formula & space group & functional & hull distance [meV per atom] & cohesion energy [eV/atom] & ρ$_{calc}$ [g/cm3] \\
\hline
C3H2KN5O5 & P21/c & r2SCAN+rVV10 & 577 & 4.55 & 2.13 \\